First-principles data

- R-3 MgPdF6(01-12) on R-3c Al2O3(01-12): r²SCAN+rVV10 with HSE06 band edges barrier height for holes going from MgPdF₆ to Al₂O₃ -0.868 eV, barrier height for electrons going from Al₂O₃ to MgPdF₆ -4.83 eV
- hexagonal AlN (112̄0)/cubic KBr (100): r²SCAN+rVV10 with HSE06 band edges barrier height for holes going from AlN to KBr 0.98 eV, barrier height for electrons going from KBr to AlN 1.10 eV
- Imma SiB3(010) on P4/nmm BiOI(001): r²SCAN+rVV10 with HSE06 band edges barrier height for holes going from SiB₃ to BiOI 1.74 eV, barrier height for electrons going from BiOI to SiB₃ 1.92 eV
- cubic GaAs (110)/cubic GaP (110): r²SCAN+rVV10 with HSE06 band edges barrier height for holes going from GaAs to GaP 0.60 eV
- orthorhombic SrBi₂Ta₂O₉ (100)/orthorhombic SiS₂ (010): r²SCAN+rVV10 with HSE06 band edges barrier height for holes going from SrBi₂Ta₂O₉ to SiS₂ -0.982 eV, barrier height for electrons going from SiS₂ to SrBi₂Ta₂O₉ -1.12 eV
- P2/c Lu2WO6(001) on P21/m ZrS3(001): r²SCAN+rVV10 with HSE06 band edges barrier height for holes going from Lu₂WO₆ to ZrS₃ -1.15 eV, barrier height for electrons going from ZrS₃ to Lu₂WO₆ 1.62 eV
- Fm-3m CaF2(111) on P-3m1 Pr2O3(0001): r²SCAN+rVV10 with HSE06 band edges (remark: 4f levels left out) barrier height for holes going from CaF₂ to Pr₂O₃ -2.58 eV, barrier height for electrons going from Pr₂O₃ to CaF₂ 1.72 eV
- Fmmm Cs2P3(111) on P63/mmc InSe(0001): r²SCAN+rVV10 with HSE06 band edges barrier height for holes going from Cs₂P₃ to InSe 1.29 eV, barrier height for electrons going from InSe to Cs₂P₃ 1.56 eV